DFT results

r2SCAN+rVV10 gives C$_{12}$H$_{20}$N$_4$O$_{12}$P$_4$ (space group No. 2) an electron density of states mass of 10 m_e, an effective density of conduction states at 300 K of 8e+20 per cm³, a distance to the next conduction band of 0.09 eV, a hole mass of 24 m_e, a hole density of states mass of 16 m_e and an effective density of valence states at 300 K of 1.6e+21 per cm³.